r2SCAN predicts that Na2MgSiO4 (Pc, no. 7) has a high-frequency dielectric constant ε∞ of 2.41, an ε_ion of 2.84, an optical index n of 1.55, a birefringence of 0.011, a below-bandgap Fresnel reflectance of 0.047 and an electronic contribution to the polarizability of 7.70 Å³ per formula unit. Measurements on Na2MgSiO4 (isometric) find a refractive index of 1.523 (at 589 nm). HSE06 gives SrIn2O4 (Pnma, no. 62) a high-frequency dielectric constant ε∞ of 3.99, an optical index n of 2.00, a birefringence of 0.049, a below-bandgap Fresnel reflectance of 0.111 and an electronic contribution to the polarizability of 11.1 Å³ per formula unit. HSEsol gives K3SbSe4 (R3c, no. 161) a high-frequency dielectric constant ε∞ of 4.21, a frequency of the lowest Γ-point optical mode of 17 cm-1 and a highest Γ-point phonon frequency including LO–TO splitting of 272 cm-1. HSE06 gives CaCuO2 (Cmmm, no. 65) a high-frequency dielectric constant ε∞ of 4.62, an optical index n of 2.15, a birefringence of 0.378, a below-bandgap Fresnel reflectance of 0.133 and an electronic contribution to the polarizability of 6.12 Å³ per formula unit. r2SCAN gives SiO2 (C2/m, no. 12) (remark: has imaginary modes) a high-frequency dielectric constant ε∞ of 1.87, an ε_ion of 1.29, an optical index n of 1.37, a birefringence of 0.019, a below-bandgap Fresnel reflectance of 0.024 and an electronic contribution to the polarizability of 3.03 Å³ per formula unit. When SiO2 (amorphous) is measured, the electronic permittivity is 2.13 (293 K, square of refractive index). When SiO2 (amorphous, fused quartz) is measured, the refractive index is 1.46 (visible). When SiO2 (phase not stated) is measured, the size of the birefringence is 0.009. HSE06 gives Ga3VO7 (R3m) a high-frequency dielectric constant ε∞ of 3.64, an optical index n of 1.91, a birefringence of 0.008, a below-bandgap Fresnel reflectance of 0.098 and an electronic contribution to the polarizability of 14.6 Å³ per formula unit. r2SCAN predicts that cubic GaAs has a high-frequency dielectric constant ε∞ of 11.6. Experiment gives it an electronic permittivity of 10.6 (zincblende, 300 K). HSE06 gives C2H3InO5 (I-42d, no. 122) a high-frequency dielectric constant ε∞ of 2.56, an optical index n of 1.60, a birefringence of 0.036, a below-bandgap Fresnel reflectance of 0.053 and an electronic contribution to the polarizability of 9.51 Å³ per formula unit. r2SCAN and r2SCAN+rVV10 gives As2SO6 (P2_12_12, no. 18) a high-frequency dielectric constant ε∞ of 3.28, an ε_ion of 6.33, an optical index n of 1.81, a birefringence of 0.188, a below-bandgap Fresnel reflectance of 0.083 and an electronic contribution to the polarizability of 12.9 Å³ per formula unit. HSE06 predicts that triclinic Ca2P2O7·2H2O has a high-frequency dielectric constant ε∞ of 2.43, an optical index n of 1.56, a birefringence of 0.027, a below-bandgap Fresnel reflectance of 0.048 and an electronic contribution to the polarizability of 14.4 Å³ per formula unit. HSE06 gives Cu3PS4 (I-42m) a high-frequency dielectric constant ε∞ of 7.26, an optical index n of 2.69, a birefringence of 0.039, a below-bandgap Fresnel reflectance of 0.210 and an electronic contribution to the polarizability of 22.2 Å³ per formula unit. HSE06 predicts that KAgSe (P4/nmm, no. 129) has a high-frequency dielectric constant ε∞ of 5.20, an optical index n of 2.28, a birefringence of 0.213, a below-bandgap Fresnel reflectance of 0.152 and an electronic contribution to the polarizability of 10.6 Å³ per formula unit. r2SCAN and r2SCAN+rVV10 gives Rb3BAs2 (C2/c) a high-frequency dielectric constant ε∞ of 4.25, an ε_ion of 3.58, an optical index n of 2.06, a birefringence of 0.472, a below-bandgap Fresnel reflectance of 0.120 and an electronic contribution to the polarizability of 25.2 Å³ per formula unit. r2SCAN gives LaCuMg2S4 (Cmcm) (remark: has imaginary modes) a high-frequency dielectric constant ε∞ of 6.56, an optical index n of 2.56, a birefringence of 0.151, a below-bandgap Fresnel reflectance of 0.192, an electronic contribution to the polarizability of 24.0 Å³ per formula unit and a maximum polar-mode LO frequency ωLO of 377 cm-1. HSE06 predicts that In2HfTeO8 (Cmmm, no. 65) has a high-frequency dielectric constant ε∞ of 3.94, an optical index n of 1.98, a birefringence of 0.159, a below-bandgap Fresnel reflectance of 0.109 and an electronic contribution to the polarizability of 17.7 Å³ per formula unit. HSE06 predicts that santite (KB5O6(OH)4·2H2O) has a high-frequency dielectric constant ε∞ of 2.11, an optical index n of 1.45, a birefringence of 0.061, a below-bandgap Fresnel reflectance of 0.034 and an electronic contribution to the polarizability of 17.2 Å³ per formula unit. As measured, it has a refractive index of 1.436 (santite, at 589 nm, single value given for orthorhombic crystal). r2SCAN predicts that K3NaP2O6F2 (P-3m1, no. 164) has a high-frequency dielectric constant ε∞ of 2.19, an ε_ion of 3.62, an optical index n of 1.48, a birefringence of 0.020, a below-bandgap Fresnel reflectance of 0.037 and an electronic contribution to the polarizability of 14.1 Å³ per formula unit. r2SCAN predicts that ZrSnO4 (C2/c, no. 15) has a high-frequency dielectric constant ε∞ of 4.70, an ε_ion of 16.8, an optical index n of 2.17, a birefringence of 0.097, a below-bandgap Fresnel reflectance of 0.136 and an electronic contribution to the polarizability of 9.07 Å³ per formula unit. r2SCAN+rVV10 and HSE06 gives KFeSe2 (C2/c, no. 15) a high-frequency dielectric constant ε∞ of 5.46, an ε_ion of 3.23, an optical index n of 2.34, a birefringence of 0.487, a below-bandgap Fresnel reflectance of 0.160 and an electronic contribution to the polarizability of 15.4 Å³ per formula unit. HSE06 predicts that CrNbVO6 (P42nm) has a high-frequency dielectric constant ε∞ of 6.32, an optical index n of 2.51, a birefringence of 0.088, a below-bandgap Fresnel reflectance of 0.186 and an electronic contribution to the polarizability of 14.4 Å³ per formula unit. HSE06 predicts that Ba4Ga4SnSe12 (P-42_1c, no. 114) has a high-frequency dielectric constant ε∞ of 5.82, an optical index n of 2.41, a birefringence of 0.062, a below-bandgap Fresnel reflectance of 0.171 and an electronic contribution to the polarizability of 89.1 Å³ per formula unit. r2SCAN and HSE06 gives Sr2CoPN (P21/m) a high-frequency dielectric constant ε∞ of 8.15, an ε_ion of 8.84, an optical index n of 2.85, a birefringence of 1.030, a below-bandgap Fresnel reflectance of 0.231 and an electronic contribution to the polarizability of 17.7 Å³ per formula unit. HSE06 gives BaSrAgBi (F-43m, no. 216) a high-frequency dielectric constant ε∞ of 30.3, an optical index n of 5.50, a birefringence of 0.000, a below-bandgap Fresnel reflectance of 0.479 and an electronic contribution to the polarizability of 29.5 Å³ per formula unit. r2SCAN predicts that orthorhombic CaTiO3 (Pnma, no. 62) (remark: has imaginary modes) has a high-frequency dielectric constant ε∞ of 5.64, an optical index n of 2.38, a birefringence of 0.013, a below-bandgap Fresnel reflectance of 0.166, an electronic contribution to the polarizability of 8.08 Å³ per formula unit and a maximum polar-mode LO frequency ωLO of 778 cm-1. In the lab, CaTiO3 (Pnma) shows an electronic permittivity of 6.3 (perovskite), a refractive index of 2.4 (perovskite, orthorhombic, at 589 nm, mean index) and a size of the birefringence of 0.002 (perovskite, orthorhombic, single crystal, at 589 nm).